Calculated properties

- intermetallic MoPt$_6$Ni$_5$(001) surface (#71), film 5.7 angstroms in thickness: PBEsol+DMFT electronic heat capacity coefficient 62.80 mJ/(mol K²)